Cs₂MnV₂O₆Cl₂ (Cmm2) by hybrid DFT (HSE06) => sizes of the largest moments within atomic spheres (Mn) 4.08 μB
K₂GaAlSn₄ (P2₁), temperature: 300 by DFT (r2SCAN) => lattice thermal conductivity in its best direction at 300 K by the Boltzmann equation in r2SCAN 1.33 W/(m K), mean lattice thermal conductivity with one isotope of each element at 300 K by the Boltzmann equation in r2SCAN 1.24 W/(m K), share of the heat-carrying phonons' scattering that is by four-phonon collisions at 300 K by the Boltzmann equation in r2SCAN 8.7 %, free path beyond which half of the heat is carried at 300 K by the Boltzmann equation in r2SCAN 50.8 nm, lattice thermal conductivity along a at 300 K by the Boltzmann equation in r2SCAN 1.06 W/(m K), lattice thermal conductivity along b at 300 K by the Boltzmann equation in r2SCAN 1.33 W/(m K)
Cs₂Ag₂HfSe₄ (C222) by DFT (LDA) (remark: doubtful: it includes the strain energy of another functional's geometry) => formation energy -0.95 eV per atom
Ba₃Au₂Zn₂Sb₄ (P3̄m1) by r²SCAN+rVV10 => field gradient Vzz (Zn) -0.60 ×10²¹ V/m², field gradient's asymmetry (Zn) 0.00, quadrupole coupling size (Zn) 1.77 MHz, highest NQR line (Zn) 0.531 MHz
Pd₃P₂S₈ (P3̄m1), arsenic replacing sulfur, site 6i at 0.18 0.82 0.19, in the growth that favours it most by r²SCAN+rVV10 with HSE06 band edges => formation energy with Fermi level at valence band top (charge +1) 0.91 eV, formation energy with Fermi level at valence band top (charge -1) 2.67 eV
Ca₃Pt₈Ge (R3m) by DFT (r2SCAN) => mean Bader charge (Ca) 1.44 e, mean Bader charge (Pt) -0.59 e, mean Bader charge (Ge) 0.40 e
KNiO6I (P312), +2.4% uniaxial strain along [0001] by HSE06+BSE => energy of the lowest bright exciton 2.660 eV, onset of strong absorption (10 per μm) 2.504 eV
KBi₄F₁₃ (I4̄), hydrogen in an interstitial position, in the growth that favours it most by r²SCAN with HSE06 band edges => formation energy with Fermi level at valence band top (charge +1) -2.71 eV, formation energy with Fermi level at valence band top (charge 0) 2.70 eV, formation energy with Fermi level at valence band top (charge -1) 6.52 eV